Calculated properties

Task: estimate the r2SCAN result for monoclinic AcNpO$_4$ (C2/c).
Answer: hole mass (at 15° from c) 2.2 m_e and hole mass (at 15° from the normal to the bc plane) 9.2 m_e